Calculated properties

- thorium silicide ThSi₂ (I4/mmm): r2SCAN+SOC unit cell volume 123.2 Å³, number of formula units Z 2
- RuAgCu2 (P3m1): PET-OMat-S (machine-learned potential) unit cell volume 55.68 Å³, number of atoms in the cell 4
- neptunium plutonium niobium oxide Np₂Pu₃Nb₂O₁₂ (C2/m): DFT-r2SCAN unit cell volume 549.1 Å³, number of formula units Z 2
- potassium silver aluminum fluoride KAgAlF₅ (Pmmm): PET-OMAD-S+D3(BJ) (machine-learned potential) unit cell volume 115.1 Å³, number of atoms in the cell 8